- PdRhO3 (Cmmm): DFT (r2SCAN) PDOS(E<sub>F</sub>) of palladium 4d orbitals per eV per atom of Pd 0.44, PDOS(E<sub>F</sub>) of rhodium 4d orbitals per eV per atom of Rh 0.37, PDOS(E<sub>F</sub>) of oxygen 2p orbitals per eV per atom of O 0.19
- TaMoGaC (P-6m2, hexagonal): DFT (r2SCAN) PDOS(E<sub>F</sub>) of tantalum 5d orbitals per eV per atom of Ta 0.36, PDOS(E<sub>F</sub>) of molybdenum 4d orbitals per eV per atom of Mo 0.78, PDOS(E<sub>F</sub>) of gallium 4s orbitals per eV per atom of Ga 0.062, PDOS(E<sub>F</sub>) of gallium 4p orbitals per eV per atom of Ga 0.15, PDOS(E<sub>F</sub>) of carbon 2p orbitals per eV per atom of C 0.11
- Cu<sub>4</sub>Ag<sub>3</sub>Au<sub>2</sub> (C2/m, monoclinic): DFT (r2SCAN) PDOS(E<sub>F</sub>) of copper 3d orbitals per eV per atom of Cu 0.097, PDOS(E<sub>F</sub>) of silver 4d orbitals per eV per atom of Ag 0.046, PDOS(E<sub>F</sub>) of gold 5d orbitals per eV per atom of Au 0.067
- Sc<sub>3</sub>ZrMn<sub>8</sub> (P1, triclinic): DFT (r2SCAN) PDOS(E<sub>F</sub>) of scandium 3d orbitals per eV per atom of Sc 0.82, PDOS(E<sub>F</sub>) of zirconium 4d orbitals per eV per atom of Zr 0.89, PDOS(E<sub>F</sub>) of manganese 3d orbitals per eV per atom of Mn 0.55
- Sc<sub>6</sub>Fe<sub>2</sub>Si (Immm, orthorhombic): DFT (r2SCAN) PDOS(E<sub>F</sub>) of scandium 3d orbitals per eV per atom of Sc 0.68, PDOS(E<sub>F</sub>) of iron 3d orbitals per eV per atom of Fe 0.61, PDOS(E<sub>F</sub>) of silicon 3p orbitals per eV per atom of Si 0.087
- V<sub>12</sub>Au<sub>3</sub>Ge (Pmmm, orthorhombic): DFT (r2SCAN) PDOS(E<sub>F</sub>) of vanadium 3d orbitals per eV per atom of V 1.01, PDOS(E<sub>F</sub>) of gold 5d orbitals per eV per atom of Au 0.17, PDOS(E<sub>F</sub>) of germanium 4s orbitals per eV per atom of Ge 0.017, PDOS(E<sub>F</sub>) of germanium 4p orbitals per eV per atom of Ge 0.13
- La<sub>2</sub>Ni<sub>3</sub>IrSn<sub>4</sub> (P-4m2, tetragonal): DFT (r2SCAN) PDOS(E<sub>F</sub>) of lanthanum 5d orbitals per eV per atom of La 0.72, PDOS(E<sub>F</sub>) of lanthanum 4f orbitals per eV per atom of La 0.083, PDOS(E<sub>F</sub>) of nickel 3d orbitals per eV per atom of Ni 0.42, PDOS(E<sub>F</sub>) of iridium 5d orbitals per eV per atom of Ir 0.63, PDOS(E<sub>F</sub>) of tin 5s orbitals per eV per atom of Sn 0.028, PDOS(E<sub>F</sub>) of tin 5p orbitals per eV per atom of Sn 0.33
- LaCoAl<sub>5</sub> (P4/mmm, tetragonal): DFT (r2SCAN) PDOS(E<sub>F</sub>) of lanthanum 5d orbitals per eV per atom of La 0.38, PDOS(E<sub>F</sub>) of lanthanum 4f orbitals per eV per atom of La 0.066, PDOS(E<sub>F</sub>) of cobalt 3d orbitals per eV per atom of Co 0.47, PDOS(E<sub>F</sub>) of aluminum 3p orbitals per eV per atom of Al 0.16
- Ir4Ge5 (P21/m): DFT (r2SCAN) PDOS(E<sub>F</sub>) of iridium 5d orbitals per eV per atom of Ir 0.19, PDOS(E<sub>F</sub>) of germanium 4s orbitals per eV per atom of Ge 0.022, PDOS(E<sub>F</sub>) of germanium 4p orbitals per eV per atom of Ge 0.096
- Mg<sub>5</sub>NiAg<sub>6</sub> (Immm, orthorhombic): DFT (r2SCAN) PDOS(E<sub>F</sub>) of nickel 3d orbitals per eV per atom of Ni 1.09, PDOS(E<sub>F</sub>) of silver 4d orbitals per eV per atom of Ag 0.037
- SrLaCu<sub>3</sub> (Cmcm, orthorhombic): DFT (r2SCAN) PDOS(E<sub>F</sub>) of strontium 4d orbitals per eV per atom of Sr 0.74, PDOS(E<sub>F</sub>) of lanthanum 5d orbitals per eV per atom of La 1.23, PDOS(E<sub>F</sub>) of lanthanum 4f orbitals per eV per atom of La 0.12, PDOS(E<sub>F</sub>) of copper 3d orbitals per eV per atom of Cu 0.068
- Ag<sub>13</sub>Al<sub>3</sub> (Amm2, orthorhombic): DFT (r2SCAN) PDOS(E<sub>F</sub>) of silver 4d orbitals per eV per atom of Ag 0.050, PDOS(E<sub>F</sub>) of aluminum 3p orbitals per eV per atom of Al 0.51
- LaIn<sub>2</sub>S<sub>4</sub> (Cmcm, orthorhombic): DFT (r2SCAN) PDOS(E<sub>F</sub>) of lanthanum 5d orbitals per eV per atom of La 0.21, PDOS(E<sub>F</sub>) of lanthanum 4f orbitals per eV per atom of La 0.065, PDOS(E<sub>F</sub>) of indium 5s orbitals per eV per atom of In 0.36, PDOS(E<sub>F</sub>) of indium 5p orbitals per eV per atom of In 0.045, PDOS(E<sub>F</sub>) of sulfur 3p orbitals per eV per atom of S 0.12
- Zr2Au4Zn3 (C2/m): DFT (r2SCAN) PDOS(E<sub>F</sub>) of zirconium 4d orbitals per eV per atom of Zr 1.03, PDOS(E<sub>F</sub>) of gold 5d orbitals per eV per atom of Au 0.086, PDOS(E<sub>F</sub>) of zinc 3d orbitals per eV per atom of Zn 0.007
- LaY<sub>2</sub>Pd<sub>2</sub>Al<sub>7</sub> (R-3m, rhombohedral): DFT (r2SCAN) PDOS(E<sub>F</sub>) of lanthanum 5d orbitals per eV per atom of La 0.63, PDOS(E<sub>F</sub>) of lanthanum 4f orbitals per eV per atom of La 0.056, PDOS(E<sub>F</sub>) of yttrium 4d orbitals per eV per atom of Y 0.94, PDOS(E<sub>F</sub>) of palladium 4d orbitals per eV per atom of Pd 0.16, PDOS(E<sub>F</sub>) of aluminum 3p orbitals per eV per atom of Al 0.28
- IrZnSn<sub>4</sub> (C2/m, monoclinic): DFT (r2SCAN) PDOS(E<sub>F</sub>) of iridium 5d orbitals per eV per atom of Ir 0.64, PDOS(E<sub>F</sub>) of zinc 3d orbitals per eV per atom of Zn 0.009, PDOS(E<sub>F</sub>) of tin 5s orbitals per eV per atom of Sn 0.14, PDOS(E<sub>F</sub>) of tin 5p orbitals per eV per atom of Sn 0.24
- BaAu<sub>4</sub>Al<sub>8</sub>Si (I4/mmm, tetragonal): DFT (r2SCAN) PDOS(E<sub>F</sub>) of barium 5d orbitals per eV per atom of Ba 0.36, PDOS(E<sub>F</sub>) of gold 5d orbitals per eV per atom of Au 0.043, PDOS(E<sub>F</sub>) of aluminum 3p orbitals per eV per atom of Al 0.24, PDOS(E<sub>F</sub>) of silicon 3p orbitals per eV per atom of Si 0.21
- Cu<sub>4</sub>MnS<sub>4</sub> (I-42m, tetragonal): DFT (r2SCAN) PDOS(E<sub>F</sub>) of copper 3d orbitals per eV per atom of Cu 0.28, PDOS(E<sub>F</sub>) of manganese 3d orbitals per eV per atom of Mn 0.50, PDOS(E<sub>F</sub>) of sulfur 3p orbitals per eV per atom of S 0.39
- Mg<sub>4</sub>CoSn (Immm, orthorhombic): DFT (r2SCAN) PDOS(E<sub>F</sub>) of cobalt 3d orbitals per eV per atom of Co 0.11, PDOS(E<sub>F</sub>) of tin 5s orbitals per eV per atom of Sn 0.017, PDOS(E<sub>F</sub>) of tin 5p orbitals per eV per atom of Sn 0.31
- La<sub>6</sub>GaTe<sub>5</sub> (C2/m, monoclinic): r2SCAN+rVV10 PDOS(E<sub>F</sub>) of lanthanum 5d orbitals per eV per atom of La 0.72, PDOS(E<sub>F</sub>) of lanthanum 4f orbitals per eV per atom of La 0.13, PDOS(E<sub>F</sub>) of gallium 4s orbitals per eV per atom of Ga 0.003, PDOS(E<sub>F</sub>) of gallium 4p orbitals per eV per atom of Ga 0.26, PDOS(E<sub>F</sub>) of tellurium 5s orbitals per eV per atom of Te 0.003, PDOS(E<sub>F</sub>) of tellurium 5p orbitals per eV per atom of Te 0.065
- HfTaTc<sub>2</sub> (Fm-3m, cubic): DFT (r2SCAN) PDOS(E<sub>F</sub>) of hafnium 5d orbitals per eV per atom of Hf 0.24, PDOS(E<sub>F</sub>) of tantalum 5d orbitals per eV per atom of Ta 0.29, PDOS(E<sub>F</sub>) of technetium 4d orbitals per eV per atom of Tc 1.10
- La<sub>3</sub>Cu<sub>4</sub>Sn<sub>4</sub> (Immm, orthorhombic): DFT (r2SCAN) PDOS(E<sub>F</sub>) of lanthanum 5d orbitals per eV per atom of La 0.38, PDOS(E<sub>F</sub>) of lanthanum 4f orbitals per eV per atom of La 0.047, PDOS(E<sub>F</sub>) of copper 3d orbitals per eV per atom of Cu 0.083, PDOS(E<sub>F</sub>) of tin 5s orbitals per eV per atom of Sn 0.010, PDOS(E<sub>F</sub>) of tin 5p orbitals per eV per atom of Sn 0.23
- ErFe6Ga6 (Immm): DFT (r2SCAN) PDOS(E<sub>F</sub>) of erbium 5d orbitals per eV per atom of Er 0.36, PDOS(E<sub>F</sub>) of iron 3d orbitals per eV per atom of Fe 0.48, PDOS(E<sub>F</sub>) of gallium 4s orbitals per eV per atom of Ga 0.024, PDOS(E<sub>F</sub>) of gallium 4p orbitals per eV per atom of Ga 0.26
- AgIn (P21/m): DFT (r2SCAN) PDOS(E<sub>F</sub>) of silver 4d orbitals per eV per atom of Ag 0.041, PDOS(E<sub>F</sub>) of indium 5s orbitals per eV per atom of In 0.11, PDOS(E<sub>F</sub>) of indium 5p orbitals per eV per atom of In 0.32
- Ti<sub>8</sub>Co<sub>2</sub>PdSb<sub>4</sub> (I-42m, tetragonal): DFT (r2SCAN) PDOS(E<sub>F</sub>) of titanium 3d orbitals per eV per atom of Ti 0.76, PDOS(E<sub>F</sub>) of cobalt 3d orbitals per eV per atom of Co 0.53, PDOS(E<sub>F</sub>) of palladium 4d orbitals per eV per atom of Pd 0.078, PDOS(E<sub>F</sub>) of antimony 5s orbitals per eV per atom of Sb 0.004, PDOS(E<sub>F</sub>) of antimony 5p orbitals per eV per atom of Sb 0.072
- Au<sub>2</sub>SnBi (R-3m, rhombohedral): DFT (r2SCAN) PDOS(E<sub>F</sub>) of gold 5d orbitals per eV per atom of Au 0.097, PDOS(E<sub>F</sub>) of tin 5s orbitals per eV per atom of Sn 0.066, PDOS(E<sub>F</sub>) of tin 5p orbitals per eV per atom of Sn 0.53, PDOS(E<sub>F</sub>) of bismuth 6s orbitals per eV per atom of Bi 0.017, PDOS(E<sub>F</sub>) of bismuth 6p orbitals per eV per atom of Bi 0.69
- SrSi<sub>23</sub> (Pm-3n, cubic): DFT (r2SCAN) PDOS(E<sub>F</sub>) of strontium 4d orbitals per eV per atom of Sr 0.34, PDOS(E<sub>F</sub>) of silicon 3p orbitals per eV per atom of Si 0.18
- La<sub>4</sub>PTeS<sub>2</sub> (P2/m, monoclinic): r2SCAN+rVV10 PDOS(E<sub>F</sub>) of lanthanum 5d orbitals per eV per atom of La 0.64, PDOS(E<sub>F</sub>) of lanthanum 4f orbitals per eV per atom of La 0.13, PDOS(E<sub>F</sub>) of phosphorus 3p orbitals per eV per atom of P 0.070, PDOS(E<sub>F</sub>) of tellurium 5s orbitals per eV per atom of Te 0.001, PDOS(E<sub>F</sub>) of tellurium 5p orbitals per eV per atom of Te 0.077, PDOS(E<sub>F</sub>) of sulfur 3p orbitals per eV per atom of S 0.048
- Hf2Ti4Ga3C3 (C2/c): DFT (r2SCAN) PDOS(E<sub>F</sub>) of hafnium 5d orbitals per eV per atom of Hf 0.56, PDOS(E<sub>F</sub>) of titanium 3d orbitals per eV per atom of Ti 0.60, PDOS(E<sub>F</sub>) of gallium 4s orbitals per eV per atom of Ga 0.032, PDOS(E<sub>F</sub>) of gallium 4p orbitals per eV per atom of Ga 0.18, PDOS(E<sub>F</sub>) of carbon 2p orbitals per eV per atom of C 0.048
- Ta<sub>5</sub>Cu<sub>4</sub>Ge<sub>4</sub> (I4/m, tetragonal): DFT (r2SCAN) PDOS(E<sub>F</sub>) of tantalum 5d orbitals per eV per atom of Ta 0.48, PDOS(E<sub>F</sub>) of copper 3d orbitals per eV per atom of Cu 0.076, PDOS(E<sub>F</sub>) of germanium 4s orbitals per eV per atom of Ge 0.010, PDOS(E<sub>F</sub>) of germanium 4p orbitals per eV per atom of Ge 0.091
- niobium triselenide (P2<sub>1</sub>/m, monoclinic): r2SCAN+rVV10 PDOS(E<sub>F</sub>) of niobium 4d orbitals per eV per atom of Nb 0.57, PDOS(E<sub>F</sub>) of selenium 4p orbitals per eV per atom of Se 0.18
- Hf<sub>2</sub>V<sub>3</sub>Cr (R-3m, rhombohedral): DFT (r2SCAN) PDOS(E<sub>F</sub>) of hafnium 5d orbitals per eV per atom of Hf 1.38, PDOS(E<sub>F</sub>) of vanadium 3d orbitals per eV per atom of V 1.13, PDOS(E<sub>F</sub>) of chromium 3d orbitals per eV per atom of Cr 0.91